HSE06+D3 predicts that C3H5AuIN (P21/m) has an average volume per atom of 15.5 Å³/atom.

r²SCAN, against HSE06's band edges predicts that an interstitial silver atom in ordered Ga1.5Al0.5O3 (P-1) has an energy separation between the deepest defect level and the nearest band edge of 0.95 eV.

HSE06+D3(BJ) gives C5H8BrIN2OSe (P-1) an E_f of -0.30 eV per atom.

r²SCAN+rVV10 gives Cs4HBrCl2 (P2/m) a magnitude of e²qQ/h at the Br site of 3.74 MHz and a highest Br NQR frequency of 1.89 MHz.